Computed values

compound, symmetry, system, theory, remark, result
Bi2O7Si2, "C2/m, monoclinic", substitutional P on the Si site (PSi), r²SCAN with HSE06 band edges, further charges may be stable, ε(+/0) − Ev 2.73 eV; Ec − ε(+/0) 0.75 eV
Pt4Sb4Zr3, "I-42m, tetragonal", -, r2SCAN, -, formation energy -1.0 eV/atom